## Zr2CoPt3Si4 in P-4m2
r2SCAN results
elastic stiffness constant C11: 268 GPa
elastic stiffness constant C12: 124 GPa
elastic stiffness constant C13: 134 GPa
elastic stiffness constant C33: 348 GPa
elastic stiffness constant C44: 94.4 GPa
elastic stiffness constant C66: 108 GPa

## Ba3Bi2(PO4)4 in C2/c
r2SCAN results
elastic stiffness constant C46: -3.3 GPa

## Ta2V3Al in R-3m, rhombohedral
r2SCAN results
elastic stiffness constant C11: 277 GPa
elastic stiffness constant C12: 165 GPa
elastic stiffness constant C13: 126 GPa
elastic stiffness constant C33: 349 GPa
elastic stiffness constant C44: 92.5 GPa
elastic stiffness constant C14: 7.3 GPa

## C18H32Cl2N2O4 in P-1
r2SCAN+rVV10 results
elastic stiffness constant C44: 8.9 GPa
elastic stiffness constant C55: 7.7 GPa
elastic stiffness constant C66: 4.4 GPa
elastic stiffness constant C14: 1.5 GPa
elastic stiffness constant C15: -0.2 GPa
elastic stiffness constant C16: -1.4 GPa

## K6CuSi2O8 in P-1, triclinic
r2SCAN results
elastic stiffness constant C11: 57.4 GPa
elastic stiffness constant C12: 29.0 GPa
elastic stiffness constant C13: 24.9 GPa
elastic stiffness constant C22: 74.9 GPa
elastic stiffness constant C23: 34.9 GPa
elastic stiffness constant C33: 82.4 GPa

## Y3SnSe2 in Immm, orthorhombic
r2SCAN+rVV10 results
elastic stiffness constant C11: 126 GPa
elastic stiffness constant C12: 20.9 GPa
elastic stiffness constant C13: 66.9 GPa
elastic stiffness constant C22: 184 GPa
elastic stiffness constant C23: 18.7 GPa
elastic stiffness constant C33: 128 GPa

## Sr2CaAs2 in Ibam, orthorhombic
r2SCAN+rVV10 results
elastic stiffness constant C44: 20.2 GPa
elastic stiffness constant C55: 21.6 GPa
elastic stiffness constant C66: 18.5 GPa

## Ca3OSe2 in C2/c, monoclinic
r2SCAN results
elastic stiffness constant C44: 35.7 GPa
elastic stiffness constant C55: 30.6 GPa
elastic stiffness constant C66: 23.9 GPa
elastic stiffness constant C15: -6.7 GPa
elastic stiffness constant C25: -1.3 GPa
elastic stiffness constant C35: 2.1 GPa

## C10H9BrCuNS in P-1, triclinic
r2SCAN+rVV10 results
elastic stiffness constant C45: 1.0 GPa
elastic stiffness constant C46: 1.1 GPa
elastic stiffness constant C56: -1.3 GPa

## AgSb(SO4)2 in R-3, rhombohedral
r2SCAN results
elastic stiffness constant C15: -0.8 GPa

## BaFe(SO4)2 in P-1
r2SCAN+U results
elastic stiffness constant C45: 0.0 GPa
elastic stiffness constant C46: 3.2 GPa
elastic stiffness constant C56: -4.5 GPa

## TaV2P in Cmcm, orthorhombic
r2SCAN results
elastic stiffness constant C44: 122 GPa
elastic stiffness constant C55: 133 GPa
elastic stiffness constant C66: 134 GPa

## calcium orthoplumbate in Pbam, orthorhombic
r2SCAN results
elastic stiffness constant C44: 70.8 GPa
elastic stiffness constant C55: 43.0 GPa
elastic stiffness constant C66: 61.4 GPa

## Ba6PdPtAu2 in R3
r2SCAN results
elastic stiffness constant C15: 0.1 GPa

## α-thorium dicarbide
r2SCAN results
elastic stiffness constant C46: 32.2 GPa

## RhAsS4 in C2/m
r2SCAN+rVV10 results
elastic stiffness constant C46: -10.8 GPa

## K2CdP2O7 in C2/c
r2SCAN results
elastic stiffness constant C44: 23.9 GPa
elastic stiffness constant C55: 26.4 GPa
elastic stiffness constant C66: 27.7 GPa
elastic stiffness constant C15: -6.8 GPa
elastic stiffness constant C25: 3.9 GPa
elastic stiffness constant C35: -1.1 GPa

## manganese gallium nitride in Pm-3m, cubic
r2SCAN results
elastic stiffness constant C11: 220 GPa
elastic stiffness constant C12: 49.6 GPa
elastic stiffness constant C44: 56.5 GPa

## ZrMn2Si2 in I4/mmm, tetragonal
r2SCAN results
elastic stiffness constant C11: 239 GPa
elastic stiffness constant C12: 146 GPa
elastic stiffness constant C13: 92.3 GPa
elastic stiffness constant C33: 264 GPa
elastic stiffness constant C44: 114 GPa
elastic stiffness constant C66: 140 GPa

## MgWO4 in C2/c
r2SCAN+rVV10 results
elastic stiffness constant C46: -3.2 GPa

## C3H6Br2Cu2N6 in P21/m, monoclinic
r2SCAN+rVV10 results
remark: elastically unstable
elastic stiffness constant C46: -3.0 GPa

## Mg4HfTa3N8 in R-3m, rhombohedral
r2SCAN results
elastic stiffness constant C11: 497 GPa
elastic stiffness constant C12: 114 GPa
elastic stiffness constant C13: 94.1 GPa
elastic stiffness constant C33: 430 GPa
elastic stiffness constant C44: 128 GPa
elastic stiffness constant C14: 7.0 GPa

## Ga2TeSe2 in Cc
r2SCAN+rVV10 and r2SCAN results
elastic stiffness constant C44: 19.6 GPa
elastic stiffness constant C55: 19.1 GPa
elastic stiffness constant C66: 16.9 GPa
elastic stiffness constant C15: -1.5 GPa
elastic stiffness constant C25: -0.7 GPa
elastic stiffness constant C35: -1.4 GPa

## HgCd2S3 in Cmc21
r2SCAN+rVV10 and r2SCAN results
elastic stiffness constant C44: 12.9 GPa
elastic stiffness constant C55: 12.7 GPa
elastic stiffness constant C66: 14.0 GPa

## potassium tetrafluoroargentate(III) in I4/mcm, tetragonal
r2SCAN results
elastic stiffness constant C11: 37.2 GPa
elastic stiffness constant C12: 18.0 GPa
elastic stiffness constant C13: 24.7 GPa
elastic stiffness constant C33: 57.2 GPa
elastic stiffness constant C44: 7.6 GPa
elastic stiffness constant C66: 15.1 GPa

## GdMoO5 in P21/c, monoclinic
r2SCAN results
elastic stiffness constant C11: 121 GPa
elastic stiffness constant C12: 74.0 GPa
elastic stiffness constant C13: 51.5 GPa
elastic stiffness constant C22: 129 GPa
elastic stiffness constant C23: 37.1 GPa
elastic stiffness constant C33: 123 GPa

## germanium diselenide in Fdd2, orthorhombic
r2SCAN+rVV10 results
elastic stiffness constant C44: 7.4 GPa
elastic stiffness constant C55: 17.2 GPa
elastic stiffness constant C66: 13.6 GPa

## Pd5InSb in P4/mmm
r2SCAN results
elastic stiffness constant C11: 193 GPa
elastic stiffness constant C12: 119 GPa
elastic stiffness constant C13: 132 GPa
elastic stiffness constant C33: 191 GPa
elastic stiffness constant C44: 74.3 GPa
elastic stiffness constant C66: 61.2 GPa

## LaCuON in P4/nmm, tetragonal
r2SCAN results
remark: elastically unstable
elastic stiffness constant C11: 126 GPa
elastic stiffness constant C12: 68.1 GPa
elastic stiffness constant C13: 90.5 GPa
elastic stiffness constant C33: 150 GPa
elastic stiffness constant C44: -14.8 GPa
elastic stiffness constant C66: 50.9 GPa

## Y3TaO7 in C2221
r2SCAN results
elastic stiffness constant C11: 181 GPa
elastic stiffness constant C12: 76.9 GPa
elastic stiffness constant C13: 109 GPa
elastic stiffness constant C22: 296 GPa
elastic stiffness constant C23: 111 GPa
elastic stiffness constant C33: 321 GPa

## La4Sn2O in P21/m
r2SCAN results
elastic stiffness constant C46: 0.2 GPa

## Ba4Ir3O10 in P21/c, monoclinic
r2SCAN results
elastic stiffness constant C46: 2.9 GPa